Simulation summary

zinc-blende AlAs (F-43m)
functional: PET-OMat-S (machine-learned potential)
unit cell volume (Z = 4): 188.4 Å³

CSi3 (Fmm2, no. 42)
functional: PET-OMat-S (machine-learned potential)
volume of the conventional unit cell: 250.2 Å³
number of atoms in the cell: 16

TiTe (Pnma, no. 62)
functional: r²SCAN
volume of the unit cell: 172.6 Å³
number of atoms in the cell: 8

Ga2Sn2GeO3N4 (P63/mmc, no. 194)
functional: r²SCAN
unit cell volume (24 atoms): 275.5 Å³

Cu4Ag2Al9 (C2/m, no. 12)
functional: PBEsol
conventional cell volume: 441.8 Å³
number of atoms in the cell: 30
volume per atom: 14.73 Å³

Ir3NiSi2 (P-4m2, no. 115)
functional: LDA
volume of the unit cell: 82.78 Å³
number of atoms in the cell: 6

Li2ZnGeTe4 (I-42m)
functional: MACE-MPA-0 (machine-learned potential)
volume of the conventional unit cell: 486.1 Å³
number of atoms in the cell: 16

RhCuTe4 (P2/m)
functional: HSE06
volume of the unit cell (Z = 1): 153.0 Å³

Li3NbO4 (Pmn21, no. 31)
functional: r2SCAN+rVV10
conventional cell volume (16 atoms): 175.5 Å³

L12 TaCo3 (Pm-3m)
functional: r²SCAN
unit cell volume: 47.40 Å³
number of formula units Z: 1
volume per atom: 11.85 Å³

Ni2AuIn3 (Cmmm, no. 65)
functional: LDA
unit cell volume: 215.9 Å³
number of formula units Z: 2

Rb2KInF6 (Fm-3m)
functional: HSE06
unit cell volume (40 atoms): 780.0 Å³

HgGa2Se2 (R-3m, no. 166)
functional: PBEsol
remark: doubtful: it relaxed to a cell whose proportions differ from the given one's by over 8%
unit cell volume (hexagonal axes, Z = 3): 393.5 Å³

Sc4Ge2Br3Cl (Cm, no. 8)
functional: rev-vdW-DF2
unit cell volume: 483.4 Å³
number of formula units Z: 2

LiInF2 (I4/mcm, no. 140)
functional: r2SCAN+rVV10
volume of the conventional unit cell: 225.3 Å³
number of atoms in the cell: 16

Zr6GaC4 (P63/mmc, no. 194)
functional: r²SCAN
volume of the conventional unit cell: 346.3 Å³
number of formula units Z: 2

marcasite-type RuAs2
functional: BEEF-vdW
unit cell volume (Z = 2): 104.5 Å³

Y4Fe4Co12B3C (P-6m2, no. 187)
functional: r²SCAN
unit cell volume: 299.5 Å³
number of formula units Z: 1
volume per atom: 12.48 Å³

Ni2GaO4 (Fd-3m, no. 227)
functional: PBE+U
conventional cell volume (56 atoms): 577.4 Å³
volume per atom: 10.31 Å³

BAlAs2 (P-4m2, no. 115)
functional: PBE
cell volume: 74.15 Å³
number of formula units Z: 1
volume per atom: 18.54 Å³

TiNbRu3Al (Amm2, no. 38)
functional: PET-MAD-S 1.6 (machine-learned potential)
unit cell volume (Z = 2): 176.0 Å³

Co2VSi (P63/mmc, no. 194)
functional: r²SCAN
cell volume (Z = 2): 92.16 Å³
volume per atom: 11.52 Å³

In4Ga2PSb5 (P3m1, no. 156)
functional: vdW-DF-C09
volume of the conventional unit cell (Z = 1): 380.3 Å³

Sr2ScTaO6 (P21/c)
functional: r²SCAN
volume of the conventional unit cell: 262.0 Å³
number of atoms in the cell: 20
volume per atom: 13.10 Å³